Crystal; Space group; Method; Remark; Result
Ta3Zr2NbN3; Cm; r²SCAN; -; unit cell volume (Z = 2) 253.9 Å³
MnAg2Au2; C2/m; r²SCAN; -; unit cell volume (Z = 2) 169.6 Å³
VS; P6_3/mmc; r²SCAN+rVV10; -; "unit cell volume (4 atoms) 61.84 Å³; volume per atom 15.46 Å³"
Nd3Tb(PO4)4; Cm; r²SCAN; -; "unit cell volume 617.3 Å³; number of atoms in the cell 48"
Hf3Ni20B6; Fm-3m; GGA-PBE; -; unit cell volume (116 atoms) 1206 Å³
CoAsTe; Pbca; r²SCAN; -; "unit cell volume 879.4 Å³; number of formula units Z 16"
double perovskite Cs2AgAsCl6; Fm-3m; PET-MAD-S 1.6 (machine-learned potential); -; "unit cell volume 1137 Å³; number of formula units Z 4"
KMn2Se2O10; C2/m; PBE+U; -; "unit cell volume (30 atoms) 462.9 Å³; volume per atom 15.43 Å³"
AgTe2O5; C2/c; r²SCAN+D3(BJ); -; unit cell volume (32 atoms) 476.7 Å³
Pd11PtAl4; Amm2; EAM (force field); doubtful; unit cell volume (Z = 2) 482.4 Å³
PtAgCu2Al6; P3m1; TM; -; "unit cell volume 155.2 Å³; number of formula units Z 1"
Li2GeSSe2; Imm2; PET-OMat-S (machine-learned potential); -; "unit cell volume 274.0 Å³; number of formula units Z 2"
ZrPdIn; P6_3/mmc; GGA-PBEsol; -; "unit cell volume 110.8 Å³; number of formula units Z 2"
ZnAuPS4; I-4; r²SCAN+rVV10; -; "unit cell volume 278.2 Å³; number of atoms in the cell 14"
MgMnCoPt; F-43m; HSE; -; "unit cell volume 244.1 Å³; number of atoms in the cell 16; volume per atom 15.25 Å³"
Mg3BePo4; P-43m; HSEsol; -; unit cell volume (Z = 1) 262.9 Å³